Bi6PbS10 (R-3m)
functional: r2SCAN+rVV10
energy separation between the two highest valence bands: 0.03 eV

Os3MgB4 (Cmcm)
functional: r2SCAN
number of electrons in occupied 5d states per Os atom: 6.9
centroid of the occupied Os 5d PDOS (E_F = 0): -3.77 eV
number of electrons in occupied 2p states per B atom: 2.5
centroid of the occupied B 2p PDOS (E_F = 0): -5.02 eV

In3Ag2Hf3 (Immm)
functional: r2SCAN
optical reflectivity R at 450 nm: 52 %
optical reflectivity R at 550 nm: 53 %
optical reflectivity R at 633 nm: 55 %
optical reflectivity R at 650 nm: 55 %

Hg2GeO4 (Fddd)
functional: r2SCAN
theoretical E_gap: 1.58 eV

In2AuBa3 (C2/c)
functional: r2SCAN
number of electrons in occupied 5p states per In atom: 3.0
centroid of the occupied In 5p PDOS (E_F = 0): -1.37 eV

InSCl (R3m)
functional: M06-HF
theoretical min. direct gap: 8.336 eV

SnMoV2 (P4/mmm)
functional: r2SCAN
PDOS(E_F) of vanadium 3d orbitals per eV per atom of V: 0.94
PDOS(E_F) of molybdenum 4d orbitals per eV per atom of Mo: 0.24
PDOS(E_F) of tin 5s orbitals per eV per atom of Sn: 0.010
PDOS(E_F) of tin 5p orbitals per eV per atom of Sn: 0.095

PbSn2Si (R3m), cell parameters taken from Sn2GeSi
functional: optB86b-vdW
theoretical E_gap: 0.00 eV

Er2OS2 (P21/c)
functional: r2SCAN
elastic shear modulus: 49.6 GPa
Young's modulus of elasticity: 128 GPa
lateral contraction ratio ν: 0.29
density ρ: 7.39 g/cm^3
bulk modulus B: 101 GPa
universal anisotropy index (5G_V/G_R + K_V/K_R − 6): 0.24

Ga2Pt2MgBa (P-3m1)
functional: r2SCAN
volume-specific absorption cross-section σ_abs/V of a small sphere in H₂O (400–700 nm): 26 μm²/μm³
volume-specific absorption cross-section σ_abs/V of a small sphere in H₂O (700–1350 nm): 4.1 μm²/μm³

Ce4AuN4Br3 (Amm2)
functional: r2SCAN
effective mass of electrons: 46.00 mₑ

NiTaTe5 (Cmcm)
functional: r2SCAN+rVV10
distance between the nearest nickel and tellurium atoms: 2.56 Å
distance between the nearest tantalum and tellurium atoms: 2.82 Å

LiHfCO7P (Pmn21)
functional: r2SCAN
theoretical direct band gap with SOC: 5.67 eV

LaV2O6(IO3) (Pbcm), Si on V's site, site 4c at 0.47 0.25 0
functional: r2SCAN with HSE06 band edges
remark: further charges may be stable
FWHM at 300 K of the luminescence from electron capture by a centre of charge 0: 0.61 eV

GaIn8Ag3 (I4/mmm)
functional: r2SCAN
enthalpy of formation: -0.05 eV per atom

La2SeF2Cl2 (R-3m)
functional: PET-MAD-S 1.6+D3(BJ) (machine-learned potential)
remark: without LO-TO splitting
ω_max(Γ): 308 1/cm

magnesium tellurite molybdate (MgMoTeO6) (P21212), N atom occupying an O lattice site, 4c lattice site at (0.23, 0.17, 0.21) in reduced coordinates
functional: r2SCAN+rVV10 with HSE06 band edges
remark: further charges may be stable
no. of unpaired e⁻ (charge +3): 2
no. of unpaired e⁻ (charge +1): 0.00
no. of unpaired e⁻ (charge 0): 1
no. of unpaired e⁻ (charge -1): 0.00

In2Li2SiSe6 (Cc), Si on the In site, at (0.02, 0.4, 0.31), Wyckoff 4a
functional: r2SCAN+rVV10 with HSE06 band edges
remark: further charges may be stable
no. of unpaired e⁻ (charge +1): 0.00
no. of unpaired e⁻ (charge 0): 1

KNiGa2(PO4)3·2H2O (C2/c)
functional: r2SCAN+U
B/G: 2.21
longitudinal sound velocity v_L: 6.14 km/s
sound velocity v_T (shear mode): 3.26 km/s
mean acoustic wave velocity: 3.64 km/s
θ_D: 483 K
minimum phonon thermal conductivity: 1.4 W/(m K)

TiTl8O6(0001) surface (R-3)
functional: r2SCAN+rVV10
surface energy γ: 0.31 J m-2

ZrCaLi2Cl8 (P-1)
functional: r2SCAN+rVV10
average QTAIM charge of Li: 0.90 e
average QTAIM charge of Ca: 1.61 e
average QTAIM charge of Zr: 2.46 e
average QTAIM charge of Cl: -0.73 e

film of tetragonal Ba2TiSi2O8(110) on tetragonal silver aluminum sulfide (110)
functional: r2SCAN+rVV10 with HSE06 band edges
valence band offset E_v(Ba2TiSi2O8) − E_v(AgAlS2): -2.44 eV
conduction band offset E_c(Ba2TiSi2O8) − E_c(AgAlS2): 0.229 eV

RhPt2ZnO6 (Cmmm)
functional: r2SCAN
CIELAB lightness L*: 62
colour parameter a*: 3
CIELAB b*: -8
CIELAB chroma: 8

CaC2 (I4/mmm), at 4 GPa
functional: PBEsol
total (electronic + ionic) dielectric constant: 9.2

PtCa2SrBa (P4/mmm)
functional: r2SCAN
CIELAB lightness L*: 74
colour parameter a*: 8
CIELAB b*: 1
CIELAB chroma: 8

Pd2NiY3 (P4/mmm)
functional: r2SCAN
Im ε_inter at ħω = 3 eV: 6.3
Im ε_inter at ħω = 5 eV: 9.6

AlNi2Ti5Zr2 (P4/mbm)
functional: r2SCAN
unscreened Drude plasma energy: 2.91 eV
minimum unscreened plasma energy over polarizations: 1.60 eV
lowest volume plasmon energy E_p: 15.94 eV
localized surface plasmon resonance quality factor −ε_1/ε_2 at 633 nm: 0.04
total solar absorptance of an opaque surface: 40 %
visible transmittance T_vis at a film thickness of 10 nm: 20 %

cubic iron(110)/cubic lanthanum(111)
functional: r2SCAN+rVV10
work of separation (WoS): 3.17 J m-2
d_min (film–substrate): 2.73 Å
contact potential difference Φ(Fe) − Φ(La): 1.45 eV

In3ZnAsTe4(2-10) surface (P1), top layer Te, then ZnIn3AsTe3, from the bulk band edges
functional: HSE06
surface ionization potential (IP): 5.68 eV

Al4SiO8 (P-4m2)
functional: r2SCAN
elastic shear modulus: 141 GPa
Young's modulus of elasticity: 347 GPa

Y3C (Immm)
functional: r2SCAN+rVV10
elastic shear modulus: 38.6 GPa
Young's modulus of elasticity: 95.0 GPa
lateral contraction ratio ν: 0.23
density ρ: 4.49 g/cm^3
bulk modulus B: 57.7 GPa
universal anisotropy index (5G_V/G_R + K_V/K_R − 6): 1.2

Cu11Y3Si4 (P63/mmc)
functional: r2SCAN
number of electrons in occupied 4d states per Y atom: 2.5
centroid of the occupied Y 4d PDOS (E_F = 0): -2.78 eV
number of electrons in occupied 3d states per Cu atom: 9.7
centroid of the occupied Cu 3d PDOS (E_F = 0): -3.43 eV
number of electrons in occupied 3p states per Si atom: 3.4
centroid of the occupied Si 3p PDOS (E_F = 0): -3.62 eV